First-principles data

Hf5N6Sc (C2/m) was studied in r2SCAN meta-GGA, where its vibrational entropy at 50 K equals 17 J/(mol K), its vibrational entropy at 100 K equals 68 J/(mol K), its vibrational entropy at 200 K equals 169 J/(mol K), its vibrational entropy at 298 K equals 254 J/(mol K), its vibrational entropy at 600 K equals 438 J/(mol K) and its vibrational entropy at 1000 K equals 584 J/(mol K). In the lab, GaI3 (phase not stated) shows a standard entropy of 205 J/(mol K) (298 K). Within r²SCAN+rVV10, GaI3 (P21/c) is found to have a vibrational entropy at 50 K of 56.0 J/(mol K), a vibrational entropy at 100 K of 105.6 J/(mol K), a vibrational entropy at 200 K of 166.8 J/(mol K), a vibrational entropy at 298 K of 204.8 J/(mol K), a vibrational entropy at 600 K of 273.6 J/(mol K) and a vibrational entropy at 1000 K of 324.4 J/(mol K). B2FLi6O6Rb (Pnma) was studied in r2SCAN meta-GGA, where its constant-volume heat capacity (Cv, 50 K) equals 40 J/(mol K), its constant-volume heat capacity (Cv, 100 K) equals 101 J/(mol K), its constant-volume heat capacity (Cv, 200 K) equals 203 J/(mol K), its constant-volume heat capacity (Cv, 298 K) equals 267 J/(mol K), its constant-volume heat capacity (Cv, 600 K) equals 349 J/(mol K) and its constant-volume heat capacity (Cv, 1000 K) equals 378 J/(mol K). Within r2SCAN meta-GGA, AsC2SnV4 (P-6m2) is found to have an E_hull of 52 meV/atom, a cohesive energy (E_coh) of 5.51 eV atom⁻¹, an electronic DOS g(EF) of 0.52 per eV per atom, a γ_band of 9.84 mJ/(mol K²), a D_calc of 6.92 g/cc and a formation energy E_f calculated with spin–orbit coupling (SOC) of -0.509 eV atom⁻¹. Within PBEsol+DMFT, Co5Ir2 (R-3m) ((0001)-plane biaxial strain: +2.25%) is found to have a γ of 93.38 mJ/(mol K²). Within PBEsol+DMFT, ordered LuW0.5Mo0.5 (P4mm) ((100)-plane biaxial strain: -3%) is found to have a γ of 4.006 mJ/(mol K²). As3Sb4 (R-3m) was studied in r²SCAN+rVV10, harmonic, at constant volume, where its constant-volume heat capacity at 298 K (r2SCAN, harmonic approximation) equals 168.7 J/(mol K). AuRuTa (I4mm) was studied in PBEsol+DMFT, where its γ equals 1.425 mJ/(mol K²). Within PBEsol+DMFT, Al5Co2NiPtRu (Amm2) is found to have a γ of 16.42 mJ/(mol K²). Within PBEsol+DMFT, Al5Co2Ru3 (R-3m) is found to have a γ of 17.30 mJ/(mol K²). A (0001) slab of Rh3Ta (P63/mmc) (film thickness 6.6 Å) was studied in PBEsol+DMFT, where its γ equals 10.400 mJ/(mol K²). Within PBEsol+DMFT, BaVS3 (Pm-3m) (at 4 GPa) is found to have a γ of 7.875 mJ/(mol K²).